crystal, symmetry, functional, spin polarisation at Fermi level [%]
Cs2Cu2PuO6, C2/m, r2SCAN+U, 100
W4Mo3Cr, P4/mmm, r2SCAN, -3